DFT results

| compound | symmetry | case | method | compression modulus [GPa] |
|---|---|---|---|---|
| Sr₂AgHgBi₂ | P3m1 | 2 + 2 superlattice | PET-MAD-S 1.6 (machine-learned potential) | 36 |
| Ta₃TiV₂C₆ | P4mm | - | PET-OMat-S (machine-learned potential) | 292 |
| Ga₂Ge₃Se | I-4m2 | - | r²SCAN+rVV10 | 65 |
| SmPtSn | P-62m | - | r2SCAN | 115 |
| SrAg2VS4 | I222 | - | r2SCAN | 50 |
| Ca3AgAu3 | Imm2 | - | r2SCAN | 54 |
| In₄PbBi₃ | I4/mcm | - | r²SCAN+rVV10 | 46 |
| Y3Ni4Ga2 | C2/m | - | r2SCAN | 104 |
| NH₄FeBr₃ | P1 | - | r²SCAN+U+rVV10 | 18 |
| Ti4Nb4Sn3 | I4/mmm | - | r2SCAN | 140 |
| filled skutterudite LaCo₄P₁₂ | - | - | r2SCAN | 153 |
| CsP₇ | Pbcm | - | r²SCAN+rVV10 | 19 |
| AgCuSn | I4mm | - | PBEsol | 99 |
| C₅H₁₁CoNO₇S | P2₁ | - | r²SCAN+rVV10 | 27 |
| Ta₂FeRh₉ | P4/mmm | - | r2SCAN | 269 |
| Ta₄NiAl | P4/mcc | - | r2SCAN | 204 |
| K₃RbLi₄Te₄ | I4mm | - | HSE06 | 20 |
| RuNiAl | Cmcm | - | MACE-MPA-0 (machine-learned potential) | 178 |
| Zr₃AuN | Pm-3m | - | r2SCAN | 170 |
| Ca₂Rh₄PtB₄ | Fmmm | - | r2SCAN | 177 |
| BaSn2O3 | C2/c | - | PET-OMat-S (machine-learned potential) | 40 |
| NaNdFeWO₆ | P2₁ | - | r²SCAN+U | 133 |
| CsCu3TiSe4 | P21/m | - | r2SCAN | 24 |
| La₃Mg₂Au₃Al | Amm2 | - | r2SCAN | 67 |
| Sc₂PdGa₂ | P4/mbm | - | HSE06 | 100 |
| Y₅SbAs₄ | I4/m | - | r²SCAN+rVV10 | 79 |
| YBiO2F2 | P-4m2 | - | r2SCAN | 132 |
| AlAsS₄ | I222 | - | r²SCAN+rVV10 | 16 |
| Li₂Cr₂B₄O₉(OH)₃ | Pc | - | r²SCAN+U | 131 |
| NiAuZn2 | I4/mmm | - | r2SCAN | 154 |
| Li₇Pb₂ | P-3m1 | - | r2SCAN | 26 |
| BiB₂Se₄ | P4/nnc | - | r²SCAN+rVV10 | 37 |